Calculated properties

[DFT-r2SCAN] AlIn3P4 (P-43m): net magnetic moment = 0.00 μB per formula unit
[HSE06+D3] Ga(NH3)H3 (P21/m): net magnetic moment = 0.00 μB per formula unit
[DFT-r2SCAN] SrFe2OS2 (Pmmn): net magnetic moment = 0.00 μB per formula unit
[MVS] CoMo3 (Pm-3n): net magnetic moment = 2.29 μB per formula unit
[r²SCAN+U] ScPO4 (scandium phosphate) (Pnma): net magnetic moment = 0.00 μB per formula unit
[DFT-r2SCAN] MnCu4Se4 (C2/m) (remark: the magnetic order is undecided): net magnetic moment = 0.00 μB per formula unit
[r²SCAN+U] ZnCrO4 (zinc chromate) (Cmcm): net magnetic moment = 0.00 μB per formula unit
[DFT-r2SCAN] Cr4RuIr (F-43m): net magnetic moment = 0.00 μB per formula unit
[r²SCAN+rVV10] Nb4AgP2S20 (C2/c): net magnetic moment = 1.00 μB per formula unit
[r²SCAN0] SiS2 (I4/mcm): net magnetic moment = 0.00 μB per formula unit
[WC] NiPt2Lu (P4/mmm): net magnetic moment = 0.43 μB per formula unit
[r²SCAN+rVV10] pseudobrookite magnesium dititanate: net magnetic moment = 0.00 μB per formula unit
[PBEsol+SOC] PtNi (Pmma): net magnetic moment = 0.96 μB per formula unit
[r²SCAN+rVV10] Ba6Hf5S16 (I4/mmm): net magnetic moment = 0.00 μB per formula unit
[DFT-r2SCAN] Ba2NiPt2 (P-3m1): net magnetic moment = 0.00 μB per formula unit
[DFT-r2SCAN] InAgEu6 (P-6m2) (remark: another spin order may be lower): net magnetic moment = 45.96 μB per formula unit